DFT results

With DFT-PBE, we obtain for hexagonal Ti2OS [P6_3/mmc] a magnetic moment per formula unit of 0.00 μB.

With rev-vdW-DF2, we obtain for orthorhombic Y2TiS5 [Pbam] a magnetic moment per formula unit of 0.00 μB.

With LAK, we obtain for monoclinic LaVI5O16 [P2_1/c] a magnetic moment per formula unit of 1.00 μB.

Calculations on Sc2TiC3 [P-3m1] with DFT (r2SCAN) yield a magnetic moment per formula unit of 0.00 μB.

Calculations on orthorhombic tellurium trioxide [Pnma] with DFT (r2SCAN) yield a magnetic moment per formula unit of 0.00 μB.

With DFT-PBE, we obtain for tetragonal Mn3Fe3Sn2 [P4mm] (remark: another spin order may be lower) a magnetic moment per formula unit of 12.94 μB.

Calculations on rhombohedral RbNi4O6 [R-3m] with r²SCAN+rVV10 yield a magnetic moment per formula unit of 1.00 μB.

Calculations on wolframite-type nickel molybdate [P2/c] with TASK (remark: not the ground state) yield a magnetic moment per formula unit of 2.00 μB.